Computed values

monoclinic Rb2KAg3C6 in C2/m | r²SCAN | transverse speed of sound in a polycrystal: 2.087 km/s | elastic Debye temperature: 234.7 K
monoclinic ordered Cs0.5K0.5BeBr3 in Cm | PET-OMat-S+D3(BJ) (machine-learned potential) | transverse speed of sound in a polycrystal: 1.357 km/s | elastic Debye temperature: 143.4 K